DFT (r2SCAN) gives TiYGe in P4/nmm, #129 a net magnetic moment of 0.5 μB/formula unit. DFT (r2SCAN) predicts that TaHfN₂ in P6₃/mmc, #194 has a net magnetic moment of 0.00 μB/formula unit. DFT (r2SCAN) gives Ba2FeSnO6 in P4mm a net magnetic moment of 4.0 μB/formula unit. DFT (r2SCAN) gives Ta5Sn2C4 in P-3m1 a net magnetic moment of 0.00 μB/formula unit.